Computed values

HSE06 run on NiLaSbO6 (P312, trigonal) finished: theoretical direct gap Eg^dir = 3.23 eV
an optimally tuned hybrid (PBE-based) run on Mg2AsN3 (Cc, monoclinic) finished: tuned short-range exact-exchange admixture = 24.4 %, WF spread Ω for the orbital used to tune the hybrid = 1.43 Å²
PBEsol run on Pb3La (Pm-3m, cubic) finished: K0 = 55 GPa
isotropic Eliashberg theory in PBEsol run on TiCuS2 (P63mc, hexagonal) finished: superconducting critical temperature Tc from the isotropic Eliashberg equations = 4.3 K
PBEsol run on CrB-type NbB, -1% [010] uniaxial strain finished: electronic DOS in a window of about ±0.2 eV centered on the Fermi energy = 0.229 states/eV per atom, average Fermi velocity = 5.925 10⁵ m/s, intraband plasma frequency ωp (isotropic average) = 4.894 eV, (ρλ)_avg over directions = 13.95 10⁻¹⁶ Ω m², E_strain = 1.820 meV per atom, uniaxial stress (+ tensile, − compressive) = -5.296 GPa
r²SCAN run on L12 Ni3Si, +1.6% [111] uniaxial strain (remark: doubtful) finished: electronic DOS in a window of about ±0.2 eV centered on the Fermi energy = 0.473 states/eV per atom
G0W0 from r2SCAN (with r2SCAN's spin-orbit coupling added) run on WO2Cl2 (Fmm2) finished: theoretical spin-orbit-corrected G0W0 minimum direct gap = 4.26 eV, theoretical energy of the minimum direct gap above Eg in G₀W₀ with SO coupling = 0.20 eV
PBEsol with the coupling to phonons run on La3Si4 (Immm, orthorhombic) finished: Sommerfeld coefficient = 22.63 mJ/(mol K²)
r²SCAN run on CsPd3PbSe2 (R-3m) (remark: the magnetic order is undecided) finished: total magnetic moment per atom = 0.13 Bohr magnetons per atom
r²SCAN run on CaSi2CN2 (Cmc21, orthorhombic) finished: total magnetic moment per atom = 0.00 Bohr magnetons per atom
r²SCAN run on Nd2O5C (Cmcm, orthorhombic) (remark: 4f moments left out) finished: total magnetic moment per atom = 0.00 Bohr magnetons per atom
HSE06 run on Ga2SrO4 (R-3m, rhombohedral) finished: ΔHf = -2.12 eV atom⁻¹
r²SCAN run on NaCl-type CdS finished: highest hole effective mass in any crystal direction = 0.517 m₀, separation ΔE between the top valence band and the next lower band at the hole band edge = 0.00 eV; vs expt.: CdS (wurtzite, zincblende): hole mass = 0.8 m_e (300 K)
r²SCAN run on Al2TiB6 (R-3m, rhombohedral) finished: cell volume per atom = 8.5 Å³ per atom
r2SCAN+rVV10 with independent particles and HSE06's gap, at long wavelengths run on rock-salt BaS finished: independent-particle birefringence Δn in the long-wavelength limit = 0.000, static refractive index in the independent-particle approximation = 2.10; vs expt.: refractive index = 2.16 (at 590 nm)
r2SCAN, with polar phonons by Feynman's polaron run on ScBi2O4Br (P4/mmm, tetragonal) finished: electron large-polaron effective mass = 0.333 m₀